At the rSCAN level, AlGaNP [#25] shows a formation enthalpy of -0.64 eV per atom.
At the r²SCAN, averaged at 300 K level, Li4FeSb2 (lithium iron antimonide) [#91] shows a direction-averaged hole mass of 0.44 mₑ.
According to DFT (r2SCAN), purple gold (AuAl2) ((110) biaxial strain, ε = +1.6%) has a lowest q = 0 optical phonon frequency ν_opt (minus sign if imaginary) of 218.4 cm⁻¹, an electron-phonon coupling constant λ of 0.361 and a mean free path of electrons at 300 K of 17.77 nm.
According to r²SCAN+U, CuCoMnF6 (copper cobalt manganese fluoride) [#4] has a volume of 11.8 Å³ per atom.